With DFT-LDA, we obtain for rhombohedral Ga3AlP2As2 in R3m (+3% biaxial strain in the (11-20) plane) an elastic strain energy of 19.86 meV atom⁻¹ and an average of the two in-plane principal stresses (tension taken as positive) of 4.869 GPa.